Simulation summary

Gd2Mg3Si3O12 (I41/acd) by r2SCAN → unit cell volume (Z = 8) 1734 Å³
MgNiMnF6 (P-421m) by r2SCAN+U → unit cell volume (Z = 2) 210.6 Å³